Computed values

| Formula | Symmetry | Method | Result |
|---|---|---|---|
| Fr₂NpO₂Br₄ | P2₁/c, No. 14 | r²SCAN+rVV10 | nearest neighbours (Np–O) 1.76 Å; nearest neighbours (Np–Br) 2.80 Å; nearest neighbours (Fr–O) 3.29 Å |
| CrFeAl₄ | P4/mmm, No. 123 | DFT (r2SCAN) | nearest neighbours (Fe–Al) 2.50 Å; nearest neighbours (Cr–Al) 2.58 Å |
| Sr₂FeF₇ | P2₁/c, No. 14 | r²SCAN+U | nearest neighbours (Fe–F) 1.96 Å; nearest neighbours (Sr–F) 2.42 Å |
| LaSc₂Zr | Pmmm, No. 47 | DFT (r2SCAN) | nearest neighbours (Sc–Sc) 3.12 Å; nearest neighbours (Sc–Zr) 3.19 Å; nearest neighbours (La–Sc) 3.43 Å |
| Ca₂LaS₃ | Immm, No. 71 | DFT (r2SCAN) | nearest neighbours (Ca–S) 2.83 Å; nearest neighbours (La–S) 2.89 Å |